orthorhombic VIr
functional: r²SCAN
energy of formation: -0.61 eV/atom

3C-SiC:NV⁻ (cap Ge/Ge/Ge, strain ε = (−2%, −2%, +0.5%))
functional: VASP (PBE, k-mesh)
zero-phonon line: 1.002 eV
radiative lifetime: 97.0 ns
Stark dipole along z: 1.65 D

hexagonal In2SeS [P63mc], two-dimensional (2D) nanosheet, 2 monolayers
functional: PBE+D3(BJ)
cleavage energy: 0.30 J/m2

monoclinic In3Se2S [Cm], two-dimensional (2D) nanosheet, 2 monolayers
functional: PBE+D3(BJ)
mean distance to the nearest neighbour: 2.599 Å
height between the outermost atoms: 13.73 Å
mean spacing of the layers: 8.259 Å

trigonal Ni2TeO6 [P312], double counting: following, kelvin: 600
functional: PBEsol+DMFT at 600 K
magnetic ions' share of the states at the poorer edge of the gap by DMFT, taken as 0 if there is no gap or a wide band sets it: 2 %

rhombohedral ZnCo4S5 [R3m]
functional: r2SCAN+rVV10
largest atomic moment: 2.21 μB
magnetisation: 0.00 T
lead of parallel spins over the best other order: -172 meV per magnetic atom

tetragonal BaFeO2 [I4/mmm]
functional: r2SCAN+U
energy of formation: -2.19 eV/atom

β-CrO(OH) [Pmn21]
functional: GGA-PBE
density: 4.45 g/cm³
energy above competing phases: 20 meV/atom
cohesive energy: 4.77 eV/atom
experimental value: CrO(OH) (bracewellite, Pnma): density = 4.286 g/cm³ (calculated from X-ray cell)